First-principles data

| Formula | Space group | Theory | Result | measured |
|---|---|---|---|---|
| triclinic Ni(O₂)₂(SO₄)₂ | P-1 | r²SCAN+rVV10 | energy above the convex hull 80 meV/atom; E_coh 3.88 eV per atom; density of states at the Fermi level 0.48 per eV per atom; unrenormalized Sommerfeld coefficient γ0 16.9 mJ/(mol K²); theoretical density 2.69 g/cc | - |
| Tl3Mn2ZrTe6 | C2/m | r²SCAN+rVV10 | energy above the convex hull 19 meV/atom; E_coh 3.49 eV per atom; density of states at the Fermi level 0.30 per eV per atom; unrenormalized Sommerfeld coefficient γ0 8.4 mJ/(mol K²); theoretical density 7.33 g/cc; E_form (SOC) -0.548 eV per atom | - |
| monoclinic SrIrAl₁₁ | C2/m | r2SCAN | energy above the convex hull 65 meV/atom; E_coh 3.99 eV per atom; density of states at the Fermi level 0.35 per eV per atom; unrenormalized Sommerfeld coefficient γ0 10.9 mJ/(mol K²); theoretical density 4.26 g/cc; E_form (SOC) -0.262 eV per atom | - |
| monoclinic Y₆InSe₅ | C2/m | r²SCAN+rVV10 | energy above the convex hull 4 meV/atom; E_coh 5.33 eV per atom; density of states at the Fermi level 0.38 per eV per atom; unrenormalized Sommerfeld coefficient γ0 10.7 mJ/(mol K²); theoretical density 5.84 g/cc | - |
| tetragonal CaPd₂Ag₄ | I4/mmm | r2SCAN | energy above the convex hull 71 meV/atom; E_coh 3.35 eV per atom; density of states at the Fermi level 0.31 per eV per atom; unrenormalized Sommerfeld coefficient γ0 5.04 mJ/(mol K²); theoretical density 8.78 g/cc | - |
| tetragonal Sr₂Ti₂Sb₂OF₂ | I4/mmm | r2SCAN | energy above the convex hull 0.0 meV/atom; E_coh 5.00 eV per atom; density of states at the Fermi level 0.02 per eV per atom; unrenormalized Sommerfeld coefficient γ0 0.54 mJ/(mol K²); theoretical density 5.31 g/cc; E_form (SOC) -2.479 eV per atom | - |
| orthorhombic Cr₂NiPd₆ | Fmmm | r2SCAN | energy above the convex hull 33 meV/atom; E_coh 4.14 eV per atom; density of states at the Fermi level 0.88 per eV per atom; unrenormalized Sommerfeld coefficient γ0 18.63 mJ/(mol K²); theoretical density 10.41 g/cc | - |
| hexagonal Nb₃AsTe₃ | P6₃/m | r2SCAN | energy above the convex hull 0.0 meV/atom; E_coh 4.78 eV per atom; density of states at the Fermi level 0.35 per eV per atom; unrenormalized Sommerfeld coefficient γ0 5.81 mJ/(mol K²); theoretical density 7.16 g/cc; E_form (SOC) -0.632 eV per atom | - |
| La6AuZn2 | Fmmm | r2SCAN | energy above the convex hull 28 meV/atom; E_coh 3.67 eV per atom; density of states at the Fermi level 0.83 per eV per atom; unrenormalized Sommerfeld coefficient γ0 17.64 mJ/(mol K²); theoretical density 6.96 g/cc; E_form (SOC) -0.350 eV per atom | - |
| tetragonal Mn₄Pd₁₅Bi | P4/mmm | r2SCAN | energy above the convex hull 6 meV/atom; E_coh 4.17 eV per atom; density of states at the Fermi level 0.63 per eV per atom; unrenormalized Sommerfeld coefficient γ0 29.6 mJ/(mol K²); theoretical density 10.98 g/cc; E_form (SOC) -0.323 eV per atom | - |
| shandite-type Pd₃Pb₂Se₂ | - | r2SCAN | energy above the convex hull 6 meV/atom; E_coh 3.74 eV per atom; density of states at the Fermi level 0.38 per eV per atom; unrenormalized Sommerfeld coefficient γ0 6.23 mJ/(mol K²); theoretical density 9.73 g/cc; E_form (SOC) -0.415 eV per atom | Pd3Pb2Se2 (phase not stated): density = 9.89 g/cm³ (directly measured, not X-ray) |
| tetragonal CrSiPO | P4/nmm | r2SCAN | energy above the convex hull 685 meV/atom; E_coh 4.33 eV per atom; density of states at the Fermi level 0.17 per eV per atom; unrenormalized Sommerfeld coefficient γ0 1.60 mJ/(mol K²); theoretical density 3.24 g/cc | - |